We ran r²SCAN+rVV10 on monoclinic Nd1 S4 Sm1 Tl2 in #10 and found that its density-of-states mass of conduction electrons is 1.6 mₑ, its NC (300 K) is 5.2e+19 cm^-3, its CB1–CB2 separation is 0.03 eV, its mh* is 0.36 mₑ, its effective hole mass for density of states calculations is 0.37 mₑ and its effective density of states in the valence band at 300 K is 5.7e+18 cm^-3.
When CoV2Te6 in C2/m is calculated with r²SCAN+rVV10, the magnetization M is 0.00 μB/atom.
When trigonal As1 Be1 Ca1 H1 in #156 is calculated with GGA-PBEsol (remark: without LO-TO splitting), the highest-frequency Γ mode without LO–TO splitting is 1429 cm^-1.
We ran r²SCAN with HSE06 band edges on V_La in hexagonal Cu1 Ge1 La3 S7 in #173 (remark: further charges may be stable) and found that its E_ZPL (electron capture, initial charge -2) is 1.33 eV, its lattice relaxation energy for electron capture by the -2 charge state is 0.39 eV, its average phonon energy ⟨ħω⟩ for electron trapping at a defect of charge -2 is 23 meV, its lower-bound Huang-Rhys factor for capture of an electron by the defect with charge -2 is 17.0, its classical electron capture barrier ΔEb (initial charge -2) is 0.56 eV and its peak emission energy Eem for electron capture at charge -2 (if radiative) is 0.94 eV.